Within r²SCAN+U, Sr4Ti3MoO12 in C2/m is found to have an electron DOS effective mass of 1.3 m_0, an effective density of states at the conduction band edge at 300 K of 3.6e+19 cm^-3, an energy separation to the next conduction band of the same spin of 0.61 eV, an effective hole mass of 2.8 m_0, a hole density-of-states effective mass of 8.1 m_0 and an effective density of states for holes at T = 300 K of 5.8e+20 cm^-3.
Within r²SCAN+rVV10, C15H11MnN12 in P-1 is found to have a Js of 0.11 T.